1. orthorhombic Bi2ZnCa2 [Cmc21]: r2SCAN+rVV10 shifted to the HSE06 gap computed absorption edge offset above E_g 0.11 eV, optical absorption edge at 10 μm⁻¹ (direct transitions only) 1.77 eV, α_direct at λ = 589 nm 19 per μm, ideal solar cell efficiency for a 0.5 μm thick absorber with direct absorption only 8.0 %
2. SrIn2P2 [R-3m]: r2SCAN+rVV10 shifted to the HSE06 gap computed absorption edge offset above E_g 0.29 eV, optical absorption edge at 10 μm⁻¹ (direct transitions only) 2.54 eV, α_direct at λ = 589 nm 4.0 per μm, ideal solar cell efficiency for a 0.5 μm thick absorber with direct absorption only 23.6 %
3. trigonal CrPbSbO6 [P-31c]: r2SCAN+U shifted to the HSE06 gap computed absorption edge offset above E_g 0.37 eV, optical absorption edge at 10 μm⁻¹ (direct transitions only) 2.74 eV, α_direct at λ = 589 nm 1.8 per μm, ideal solar cell efficiency for a 0.5 μm thick absorber with direct absorption only 22.0 %
4. orthorhombic Ti2CaO4 [Pmmn]: r2SCAN+U shifted to the HSE06 gap computed absorption edge offset above E_g 0.20 eV, optical absorption edge at 10 μm⁻¹ (direct transitions only) 2.57 eV, α_direct at λ = 589 nm 0.00 per μm, ideal solar cell efficiency for a 0.5 μm thick absorber with direct absorption only 15.5 %
5. monoclinic C10H10Cl4MnN2 [C2/c]: r2SCAN+rVV10 shifted to the HSE06 gap computed absorption edge offset above E_g 0.01 eV, optical absorption edge at 10 μm⁻¹ (direct transitions only) 3.60 eV, α_direct at λ = 589 nm 1.1 per μm, ideal solar cell efficiency for a 0.5 μm thick absorber with direct absorption only 14.3 %
6. rhombohedral BiMgCaI [R-3m]: r2SCAN+rVV10 shifted to the HSE06 gap computed absorption edge offset above E_g 0.37 eV, optical absorption edge at 10 μm⁻¹ (direct transitions only) 2.87 eV, α_direct at λ = 589 nm 0.00 per μm, ideal solar cell efficiency for a 0.5 μm thick absorber with direct absorption only 14.0 %
7. monoclinic CrBa2O5 [C2/m]: r2SCAN shifted to the HSE06 gap computed absorption edge offset above E_g 0.08 eV, optical absorption edge at 10 μm⁻¹ (direct transitions only) 2.87 eV, α_direct at λ = 589 nm 0.00 per μm, ideal solar cell efficiency for a 0.5 μm thick absorber with direct absorption only 12.7 %
8. monoclinic U2Tl3KS6 [C2/m]: r2SCAN+rVV10 shifted to the HSE06 gap computed absorption edge offset above E_g 0.03 eV, optical absorption edge at 10 μm⁻¹ (direct transitions only) 2.49 eV, α_direct at λ = 589 nm 0.047 per μm, ideal solar cell efficiency for a 0.5 μm thick absorber with direct absorption only 14.4 %
9. rhombohedral TmTb3K4Se8 [R-3m]: r2SCAN+rVV10 shifted to the HSE06 gap (remark: 4f levels left out) computed absorption edge offset above E_g 0.78 eV, optical absorption edge at 10 μm⁻¹ (direct transitions only) 3.58 eV, α_direct at λ = 589 nm 0.00 per μm, ideal solar cell efficiency for a 0.5 μm thick absorber with direct absorption only 1.4 %
10. MnV2S4 [C2/m]: r2SCAN shifted to the HSE06 gap computed absorption edge offset above E_g 0.41 eV, optical absorption edge at 10 μm⁻¹ (direct transitions only) 1.90 eV, α_direct at λ = 589 nm 15 per μm, ideal solar cell efficiency for a 0.5 μm thick absorber with direct absorption only 20.8 %
11. triclinic C32H40N2S2 [P-1]: r2SCAN+rVV10 shifted to the HSE06 gap computed absorption edge offset above E_g 0.00 eV, optical absorption edge at 10 μm⁻¹ (direct transitions only) 2.43 eV, α_direct at λ = 589 nm 0.00 per μm, ideal solar cell efficiency for a 0.5 μm thick absorber with direct absorption only 12.8 %
12. TlAgInCl6 [C2]: r2SCAN+rVV10 shifted to the HSE06 gap computed absorption edge offset above E_g 0.05 eV, optical absorption edge at 10 μm⁻¹ (direct transitions only) 1.16 eV, α_direct at λ = 589 nm 1.2 per μm, ideal solar cell efficiency for a 0.5 μm thick absorber with direct absorption only 30.6 %
13. Hg2ZrS2 [P-3m1]: r2SCAN+rVV10 shifted to the HSE06 gap computed absorption edge offset above E_g 0.14 eV, optical absorption edge at 10 μm⁻¹ (direct transitions only) 1.50 eV, α_direct at λ = 589 nm 9.3 per μm, ideal solar cell efficiency for a 0.5 μm thick absorber with direct absorption only 7.2 %
14. tetragonal AgCe2LiO2Te2 [P-4m2]: r2SCAN shifted to the HSE06 gap computed absorption edge offset above E_g 0.14 eV, optical absorption edge at 10 μm⁻¹ (direct transitions only) 4.38 eV, α_direct at λ = 589 nm 0.00 per μm, ideal solar cell efficiency for a 0.5 μm thick absorber with direct absorption only 8.5 %
15. monoclinic K4Fe4P5O20 [Cc]: r2SCAN+U shifted to the HSE06 gap computed absorption edge offset above E_g 0.06 eV, optical absorption edge at 10 μm⁻¹ (direct transitions only) 3.50 eV, α_direct at λ = 589 nm 0.00 per μm, ideal solar cell efficiency for a 0.5 μm thick absorber with direct absorption only 10.6 %
16. tetragonal SnFeCu2Se4 [I-42m]: r2SCAN shifted to the HSE06 gap computed absorption edge offset above E_g 0.04 eV, optical absorption edge at 10 μm⁻¹ (direct transitions only) 1.48 eV, α_direct at λ = 589 nm 42 per μm, ideal solar cell efficiency for a 0.5 μm thick absorber with direct absorption only 30.8 %